Formula  Space group  System  Theory  Result
Co(0001) on HfO2(001) (baddeleyite structure)  -  -  r²SCAN+rVV10  interfacial distance 1.48 angstrom
BaCuBi  I41md  (110) surface, 8.3 Å film  HISS  surface electron affinity 3.00 eV